Computed values

1. Fe2GeO4 (iron orthogermanate) (I41/a): r²SCAN+U E_above_hull 0.0 meV atom⁻¹, crystal density 5.50 g/cm^3; vs lab value: Fe2GeO4 (spinel, Fd-3m): density 5.51 g/cm³ (calculated from cell)
2. Ti2Ni3Al intermetallic (P4/mmm): r2SCAN Ti 3d partial density of states at the Fermi level per eV per Ti atom 1.36, Ni 3d partial density of states at the Fermi level per eV per Ni atom 0.59, Al 3p partial density of states at the Fermi level per eV per Al atom 0.32
3. YZrCu (Cmcm): r2SCAN bulk modulus B 79 GPa
4. Th2N2Te(101)/t-ZrO2(101): r²SCAN+rVV10 with HSE06 band edges valence band step from ZrO2 to Th2N2Te 3.19 eV, conduction band step from ZrO2 to Th2N2Te -0.456 eV
5. skutterudite rhodium triphosphide: r²SCAN with spin–orbit coupling (remark: The undoped crystal's own electrons and holes change the coefficient by 10 μV/K or more up to 10²⁰ per cm³ at 300 K, up to 10²⁰ at 600 K and up to 10²⁰ at 900 K, and the second set's often at heavier doping and lower temperature too. Those values, of which some even have their sign reversed, hang on the overlap, and on giving electrons and holes the same relaxation time. r2SCAN can close a real gap. HSE06 gives these bands no gap) Seebeck coefficient S (undoped, DOS scattering, 300 K) 98 μV/K, Seebeck coefficient S (undoped, DOS scattering, 600 K) 61 μV/K, Seebeck coefficient S (undoped, DOS scattering, 900 K) 49 μV/K
6. TiTa2Mo3 intermetallic (P4/mmm): PET-OMAD-S (machine-learned potential) frequency of the lowest Γ-point optical mode (negative values denote imaginary frequencies) 63.62 cm-1
7. barium mercury iodide Ba2HgI6 (P21/c), point defect V_I×: r²SCAN+rVV10 total magnetic moment change ΔM upon vacancy formation 1 Bohr magnetons
8. radium gallium bromide RaGa2Br6 (R3): r²SCAN with spin–orbit coupling spin-orbit-induced spin splitting in the valence band 7 meV, conduction-band spin splitting 0.00 meV